RuRh2CoAl4 (space group #99) was studied in PET-OMat-S (machine-learned potential), where its cell volume V (8 atoms) equals 104.6 Å³. BaCu2SiSe4 (space group #40) was studied in HSEsol, where its cell volume V equals 767.0 Å³ and its number of formula units Z equals 4.